Cl8 Pa1 Pb1 Tl2 (space group Pmmm) was studied in r2SCAN+rVV10, where its absolute local spin moment on Pa including SOC equals 0.85 μ_B. Within r2SCAN, Hg1 O4 Pu1 (space group P21/c) is found to have an absolute local spin moment on Pu including SOC of 1.67 μ_B and a total spin magnetization with SOC of 1.86 μB per formula unit. Cs2 F6 Na1 Pb1 (space group Fm-3m) was studied in r2SCAN, where its absolute local spin moment on Pb including SOC equals 0.17 μ_B. Co1 F4 Tl2 (space group C2/m) was studied in r2SCAN+U, where its absolute local spin moment on Co including SOC equals 2.62 μ_B.